DFT results

According to HSE06+D3(BJ), tetragonal Ta2Se (P4/nmm, #129) has a conventional cell volume (Z = 2) of 103.5 Å³.

According to r2SCAN, trigonal La2MgSi2Te2 (P3m1, #156) has a conventional cell volume (Z = 1) of 199.7 Å³.

At the r2SCAN+U level, rhombohedral Co2CrAsO6 (R3, #146) shows a conventional cell volume (hexagonal axes, 30 atoms) of 298.2 Å³ and a volume per atom of 9.940 Å³.

At the PBE level, AuSn3 (P4/mmm) shows a conventional cell volume of 109.6 Å³ and a number of formula units Z of 1.

At the r2SCAN level, triclinic Fe2Rh4Pt3 (P-1, #2) shows a conventional cell volume of 126.5 Å³ and a number of atoms in the cell of 9.

According to r2SCAN+rVV10, orthorhombic K3VS4 (Pnma, #62) has a conventional cell volume (32 atoms) of 861.4 Å³ and a volume per atom of 26.92 Å³.

At the PBE level, tetragonal MgTa2O6 (P42/mnm, #136) shows a conventional cell volume of 211.3 Å³, a number of atoms in the cell of 18 and a volume per atom of 11.74 Å³.

According to PBEsol, CoBe3O (P-4m2) has a conventional cell volume (20 atoms) of 156.2 Å³ and a volume per atom of 7.810 Å³.